Formula	Symmetry	Theory	CIE 1976 lightness	a* coordinate in CIELAB color space	b* (CIELAB color)	Chroma (C*$_{ab}$)
PuS$_{2}$	P4/nmm	DFT-r2SCAN	68	3	16	16